Computed values

Formula & Symmetry & Case & Method & Remark & Result \\
\hline
Ni$_4$Au & R-3m, rhombohedral & at 8 GPa & PBEsol+SOC & - & magnetization M 0.5 μB/atom \\
PdCrF6 & P-1 & at 600 K & r2SCAN+U & - & phononic part of the thermal conductivity for heat flow along the crystallographic a axis 4.5 W/(m K); LTC along the b-axis 3.8 W/(m K); κ$_L$,c 5.6 W/(m K) \\
Y2MgCu4Ga3 & P-4m2 & - & r²SCAN & - & B$_0$ 92 GPa \\
Ba$_4$Am$_3$O$_{10}$ & I4/mmm, tetragonal & - & r²SCAN & - & density of states at the Fermi energy including spin-orbit interaction 0.29 per eV per atom \\
La$_8$P$_3$NTe$_4$ & R-3m, rhombohedral & - & r2SCAN+rVV10 & - & ε′(633 nm) 6.7; Im(ε) at 633 nm 2.3 \\
Sc$_4$SiC$_2$Sb & P-6m2, hexagonal & - & r²SCAN & - & scandium 3d density of states at the Fermi energy per eV per scandium atom 0.34; silicon 3p density of states at the Fermi energy per eV per silicon atom 0.33; carbon 2p density of states at the Fermi energy per eV per carbon atom 0.015; antimony 5s density of states at the Fermi energy per eV per antimony atom 0.015; antimony 5p density of states at the Fermi energy per eV per antimony atom 0.31 \\
(O$_2$)Mn$_2$F$_9$ & C2/c, monoclinic & - & r2SCAN+U+rVV10 & - & C$_{44}$ 26.2 GPa; C$_{55}$ 13.9 GPa; C$_{66}$ 15.0 GPa; C$_{15}$ -6.8 GPa; C$_{25}$ -1.4 GPa; C$_{35}$ -6.9 GPa \\
InGaZnO$_4$ & P2/m, monoclinic & $\mathrm{V_{Ga}}$-$\mathrm{Zn_{Ga}}$, ordered alloy & PBE0 & Zn_Ga–v_Ga(-4) may not be converged & (-3/-4) level relative to the valence band maximum 2.77 eV \\
Pb$_5$ZrTi$_4$O$_{15}$ & Cmm2, orthorhombic & $\mathrm{Tl_{Pb}}$, Wyckoff position 2a at (0, 0, 0), chemical potentials most favourable to the defect & r2SCAN with HSE06 band edges & further charges may be stable & formation energy at the VBM for charge state +1 0.48 eV; formation energy at the VBM for charge state -1 1.60 eV \\
Sc$_5$Te & P4/mmm, tetragonal & - & r²SCAN & - & plasma energy 1.72 eV; root-mean-square Fermi velocity 1.80 ×10⁵ m/s; ρ$_0$ × λ 32.0 ×10⁻¹⁶ Ω m²; ω$_p$,min 1.44 eV; maximum plasma energy ħω_p 1.85 eV; resistivity scaling figure of merit ρλ for the best axis 27.0 ×10⁻¹⁶ Ω m² \\
Rh$_4$Pd$_5$Ge$_4$ & I4/m, tetragonal & - & r²SCAN & - & mean Rh Bader volume 15.2 Å³; mean Pd Bader volume 16.0 Å³; mean Ge Bader volume 12.5 Å³ \\
CuPbOS & P4/nmm, tetragonal & - & r2SCAN+rVV10 & - & mass density 6.485 g/cc; average nearest-neighbor distance 2.262 Å; lattice parameter a 3.615 Å; c-axis length 12.49 Å; mean bond length between the Pb site and its 4 nearest neighbours 2.244 Å \\
HfTiGe$_4$ & Amm2, orthorhombic & - & GGA-PBEsol & - & wavenumber of the lowest-lying optical phonon at the Brillouin zone centre (negative if imaginary) 92.84 cm^-1 \\
Ti$_3$SbO$_2$ & P-3m1, trigonal & at 6 GPa & HSE06 & - & near-Fermi-level density of states (DOS, window half-width ≈ 0.2 eV) 0.525 states/eV per atom \\
Co4Cu3 & I4/mmm & - & mBEEF & - & near-Fermi-level density of states (DOS, window half-width ≈ 0.2 eV) 0.619 states/eV per atom; electron spin polarization in an energy window around E$_F$ -56.63 %; maximum spin magnetic moment on a single atom 1.764 μ_B \\
Ca3Mn2O7 & Cmc21 & at 300 K & r2SCAN+U & - & phonon thermal conductivity (κ$_{ph}$) 4.7 W/(m K); monoisotopic lattice thermal conductivity 4.7 W/(m K); lattice thermal conductivity at a grain size of 100 nm 3.3 W/(m K); phonon thermal diffusivity 1.6 mm²/s; volumetric heat capacity at constant volume 2.90 MJ/(m³ K); heat-capacity-weighted relative anharmonic linewidth (% of phonon frequency) 2.3 \\
Ba$_4$AgGe & C2/c, monoclinic & - & r²SCAN & - & first-neighbor distance r(Ba–Ag) 3.35 Å; first-neighbor distance r(Ba–Ge) 3.45 Å \\
Ba$_2$SiSe$_5$ & Cm, monoclinic & - & r2SCAN+rVV10 and r2SCAN & - & Fröhlich electron-phonon coupling parameter for holes 2.91; hole-polaron binding energy E$_b$ 46 meV; hole effective mass including the polaron correction 1.6 mₑ; average longitudinal optical (LO) phonon energy 15 meV \\
ZrNiPdGa & F-43m, cubic & - & r²SCAN & - & formation energy per atom -0.6 eV atom⁻¹ \\
BaMgPt & Pnma, orthorhombic & - & r²SCAN & - & EFG tensor eigenvalue V$_{zz}$ for Ba 4.73 ×10²¹ V/m²; η of the EFG at Ba 0.31; absolute value of eQV_zz/h at the barium nucleus 27.0 MHz; highest-frequency Ba NQR line 13.7 MHz; EFG tensor eigenvalue V$_{zz}$ for Mg 0.91 ×10²¹ V/m²; η of the EFG at Mg 0.14 \\
MgGaRhO$_4$ & P4$_1$22, tetragonal & - & r²SCAN & - & bulk-to-shear modulus ratio 2.41; longitudinal elastic wave velocity (v$_l$) 7.26 km s⁻¹; transverse sound velocity 3.75 km s⁻¹; mean sound speed 4.20 km s⁻¹; Debye temperature θ$_D$ 572 K; minimum lattice thermal conductivity 1.7 W/(m K) \\
CaLaAlO$_4$ & I4mm, tetragonal & - & r2SCAN+rVV10 & - & shear elastic modulus 93 GPa; elastic modulus (E) 237 GPa \\
low-temperature GeS$_2$ & Fdd2, orthorhombic & $\mathrm{H_{i}}$, in the growth regime where the defect forms most readily & r2SCAN+rVV10 with HSE06 band edges & - & midgap formation energy 1.21 eV \\
V$_3$AsO$_9$ & Cc, monoclinic & - & r2SCAN shifted to the HSE06 gap & - & refractive index at 49° from [001] at a wavelength of 589 nm 1.99; n (E ∥ b, λ = 589 nm) 2.01; refractive index at 589 nm in a direction 15° from the a axis 2.04 \\